When Fe5Co (P-3m1) is calculated with EAM (force field), the volume of the conventional unit cell is 70.17 Å³ and the number of atoms in the cell is 6.
When ScBiGa4Al2N8 (Pm) is calculated with HSE06, the volume of the unit cell (Z = 1) is 198.3 Å³ and the volume per atom is 12.39 Å³.
When CaGe2 (P6/mmm) is calculated with LDA, the unit cell volume (3 atoms) is 65.07 Å³ and the volume per atom is 21.69 Å³.
When C6H9BrN2Se2 (C2/c) is calculated with MACE-MPA-0+D3(BJ) (machine-learned potential), the unit cell volume (160 atoms) is 2053 Å³.
We ran r²SCAN on ordered MgS0.8Te0.2 (I-4) and found that its volume of the conventional unit cell is 489.0 Å³, its number of atoms in the cell is 20 and its volume per atom is 24.45 Å³.
We ran HSE06 on La2Pd2O5 (P4_2/m) and found that its volume of the unit cell (Z = 2) is 251.3 Å³.
We ran PET-OMat-S (machine-learned potential) on PdPtGeSi (Pm) and found that its unit-cell volume (8 atoms) is 127.9 Å³.
We ran MACE-MPA-0 (machine-learned potential) on Pb2InNbO6 (P4/mmm) and found that its cell volume is 144.1 Å³ and its number of atoms in the cell is 10.